crystal & symmetry & theory & remark & result \\
\hline
AgAl & I4$_1$/amd & r²SCAN-L & - & cell volume V 133.5 Å³; number of formula units Z 4 \\
Br$_6$NbTl$_2$ & P2$_1$/c & r²SCAN+rVV10 & - & cell volume V (Z = 2) 554.4 Å³ \\
ordered W$_{0.5}$Mo$_{0.5}$O$_3$ & Pmm2 & DFT-PBE & - & cell volume V 115.4 Å³; number of atoms in the cell 8 \\
ScCu4Hg & F-43m & DFT-r2SCAN & - & cell volume V (Z = 4) 341.0 Å³ \\
CuTa & R$\bar{3}$m & BLYP & - & cell volume V (hexagonal axes, 6 atoms) 97.75 Å³ \\
La$_2$S$_3$Se & Imm2 & N12 & - & cell volume V 313.7 Å³; number of formula units Z 2; volume per atom 26.14 Å³ \\
molybdenum digermanide & Pnma & DFT-PBEsol & - & cell volume V (12 atoms) 185.8 Å³ \\
Cl$_4$CuIn$_3$ & I$\bar{4}$2m & DFT-HSE06 & - & cell volume V (Z = 2) 587.1 Å³; volume per atom 36.69 Å³ \\
Cu$_2$S$_4$SnTl$_2$ & Ibam & r²SCAN+rVV10 & - & cell volume V (36 atoms) 805.3 Å³ \\
AlCaRhZr & F$\bar{4}$3m & DFT-r2SCAN & - & cell volume V 293.6 Å³; number of atoms in the cell 16 \\
PbPo & Fm-3m & DFT-HSE06 & - & cell volume V (8 atoms) 293.3 Å³; volume per atom 36.66 Å³ \\
Bi$_2$In$_7$P$_3$Sb$_2$ & R3m & DFT-r2SCAN & - & cell volume V (hexagonal axes, 42 atoms) 1337 Å³ \\
F$_{12}$K$_4$MnNi$_3$ & R$\bar{3}$m & PBE+U & - & cell volume V (hexagonal axes, 60 atoms) 891.0 Å³ \\
CoNpRbS$_3$ & P2$_1$/m & r²SCAN+rVV10 & - & cell volume V (12 atoms) 310.9 Å³; volume per atom 25.91 Å³ \\
BaO$_6$SrZr$_2$ & Amm2 & rigid-ion Morse (force field) & doubtful & cell volume V (20 atoms) 291.5 Å³ \\
Hg$_3$MgSTe$_3$ & Cm & SG4 & - & cell volume V 503.2 Å³; number of atoms in the cell 16 \\
AgSc$_2$Se$_4$ & Fd$\bar{3}$m & r²SCAN+rVV10 & - & cell volume V (56 atoms) 1377 Å³ \\
B$_2$Mn$_3$Zr & P6/mmm & DFT-r2SCAN & - & cell volume V (6 atoms) 68.22 Å³; volume per atom 11.37 Å³ \\
LaMg3Sb5Se6S6 & Cm & DFT-r2SCAN & - & cell volume V 1154 Å³; number of formula units Z 2 \\
Ag$_2$CaSi$_2$ & I4/mmm & vdW-DF-C09 & - & cell volume V (Z = 2) 188.8 Å³; volume per atom 18.88 Å³ \\
HfSe$_8$Ti$_2$Zr & P3m1 & r²SCAN+D3(BJ) & - & cell volume V (12 atoms) 282.8 Å³ \\
MgNSr$_2$Zn & P4/mmm & vdW-DF3-opt2 & - & cell volume V 118.0 Å³; number of formula units Z 1 \\
CsRbLi2Cl4 & Amm2 & DFT-PBEsol & - & cell volume V 437.1 Å³; number of formula units Z 2 \\
Ba$_2$InSbSe$_5$ & Cmc2$_1$ & DFT-PBE & - & cell volume V (36 atoms) 1117 Å³ \\